Computed values

Calculations on cubic double perovskite Sr2NiMoO6 with PET-OMat-S (machine-learned potential) yield a conventional cell volume (40 atoms) of 503.2 Å³ and a volume per atom of 12.58 Å³.

With RPBE, we obtain for Fe (space group Fm-3m) a volume of the unit cell (4 atoms) of 41.93 Å³.

Calculations on tetragonal Zr2CN (space group P4/mmm) with SevenNet-l3i5 (machine-learned potential) yield a unit cell volume of 51.11 Å³ and a number of formula units Z of 1.

With rev-vdW-DF2, we obtain for hexagonal AlBP2 (space group P-6m2) a cell volume V (4 atoms) of 81.70 Å³.

With r2SCAN meta-GGA, we obtain for rhombohedral BaC2O2N2 (space group R-3c) a volume of the unit cell (hexagonal axes) of 1775 Å³ and a number of atoms in the cell of 126.

Calculations on 15R-ZnS with r2SCAN meta-GGA yield a unit cell volume (hexagonal axes) of 586.5 Å³ and a number of formula units Z of 15.

Calculations on monoclinic PtPdSi (space group C2/m) with DFT (PBEsol) yield a conventional cell volume of 182.3 Å³ and a number of formula units Z of 4.

With r2SCAN meta-GGA, we obtain for cubic LaAlO3 a cell volume V of 54.17 Å³, a number of atoms in the cell of 5 and a volume per atom of 10.83 Å³.

With DFT (PBEsol), we obtain for orthorhombic La2In3GaAl4 (space group Amm2) a cell volume (20 atoms) of 454.3 Å³.

With PET-MAD-S 1.6 (machine-learned potential), we obtain for tetragonal Ir3Si (space group I4/mcm) a unit-cell volume (Z = 4) of 219.3 Å³ and a volume per atom of 13.71 Å³.

With SevenNet-0 (machine-learned potential), we obtain for tetragonal Ag2ZnSiO4 (space group I-42m) a unit-cell volume (Z = 2) of 213.8 Å³.

Calculations on hexagonal TiCrS4 (space group P-6m2) with rVV10 (remark: doubtful) yield a unit cell volume of 109.0 Å³, a number of formula units Z of 1 and a volume per atom of 18.17 Å³.